At the a photodiode's simulation (drift-diffusion from r2SCAN and HSE06, with an input set by hand) level, Ca2CeO4 in Pbam (wavelength: 266, thickness: 1200, diameter: 40, bias: 3, gap: HSE06, bands: semilocal, electron mobility: 0.98) (remark: with an input set by hand) shows a photodiode f_3dB of 0.456 GHz, a quantum efficiency under 266 nm illumination of 95 %, a bandwidth-efficiency product (BEP) of 0.43 GHz and a J_sat of 223.1 A/cm².